Computed values

According to r²SCAN, tetragonal SrRuO₄ (space group I4₁/a) has a unit-cell volume (Z = 4) of 349.9 Å³.

At the PET-MAD-S 1.6 (machine-learned potential) level, rhombohedral KCa₂InBr₆ (space group R3) shows a cell volume V (hexagonal axes) of 1051 Å³ and a number of formula units Z of 3.

According to SCAN, HfRh2Zn (space group Fm-3m) has a unit cell volume (Z = 4) of 239.2 Å³.

At the PET-MAD-S 1.6 (machine-learned potential) level, rhombohedral ZnIn₄As₄Se (space group R3m) shows a conventional cell volume (hexagonal axes, 30 atoms) of 822.5 Å³.

According to PET-OMAD-S (machine-learned potential), orthorhombic Cd₂SeTe (space group Pmm2) has a unit-cell volume of 373.1 Å³ and a number of formula units Z of 3.

At the SCAN level, hexagonal AgInSn₂ (space group P-6m2) shows a volume of the unit cell of 205.3 Å³ and a number of formula units Z of 2.

According to r²SCAN+rVV10, tetragonal VMnFeMg (space group P4/nmm) (remark: doubtful) has a unit cell volume (Z = 2) of 118.9 Å³ and a volume per atom of 14.86 Å³.

According to r²SCAN, zincblende SiGe has a unit-cell volume (8 atoms) of 171.3 Å³ and a volume per atom of 21.41 Å³.